First-principles data

At the r2SCAN with HSE06 band edges level, the H_{i} defect in AgAsTeO6 (space group P-31c) (equilibrated with the crystal's decomposition phases) (remark: further charges may be stable) shows a formation energy with Fermi level at valence band top (charge +1) of -0.30 eV and a formation energy with Fermi level at valence band top (charge -1) of 3.57 eV.
According to r2SCAN with HSE06 band edges, the P_{As} defect in CdSiAsP (space group I212121) (under the most favorable growth conditions for the defect) has a formation energy with Fermi level at valence band top (charge +2) of 0.61 eV and a formation energy with Fermi level at valence band top (charge 0) of -0.04 eV.
According to r2SCAN with HSE06 band edges, the V_{Sc} defect in BaPr2Sc2O7 (space group P42/mnm) (under the most favorable growth conditions for the defect) has a formation energy with Fermi level at valence band top (charge -3) of 9.41 eV.
At the r2SCAN with HSE06 band edges level, the La_{Ca} defect in Ca2(Se2O5)(SeO3) (space group P-1) (2i, frac. coords. 0.26 0.54 0.65, growth conditions minimizing the defect's E_form) shows a formation energy with Fermi level at valence band top (charge +1) of -1.77 eV, a formation energy with Fermi level at valence band top (charge 0) of 1.53 eV and a formation energy with Fermi level at valence band top (charge -1) of 4.50 eV.
At the r2SCAN+rVV10 with HSE06 band edges level, the Li_{Mg} defect in Mg2CdZnSe4 (space group I-42m) (under the most favorable growth conditions for the defect) (remark: further charges may be stable) shows a formation energy with Fermi level at valence band top (charge +1) of 1.01 eV, a formation energy with Fermi level at valence band top (charge 0) of 0.97 eV and a formation energy with Fermi level at valence band top (charge -1) of 1.64 eV.
According to r2SCAN with HSE06 band edges, the Zr_{Si} defect in hafnium(IV) silicate (space group I41/amd) (under the most favorable growth conditions for the defect) has a formation energy with Fermi level at valence band top (charge -4) of 30.09 eV.
At the r2SCAN with HSE06 band edges level, interstitial Rb in Rb2Pt(CN)4 (space group Imma) (in equilibrium with the phases into which the crystal would decompose) (remark: further charges may be stable) shows a formation energy with Fermi level at valence band top (charge +1) of -3.12 eV.
According to r2SCAN+rVV10 with HSE06 band edges, the V_{Cd} defect in CsErCdTe3 (space group Cmcm) (under the most favorable growth conditions for the defect) has a formation energy with Fermi level at valence band top (charge +2) of 1.70 eV, a formation energy with Fermi level at valence band top (charge 0) of 1.24 eV, a formation energy with Fermi level at valence band top (charge -1) of 1.60 eV and a formation energy with Fermi level at valence band top (charge -2) of 2.36 eV.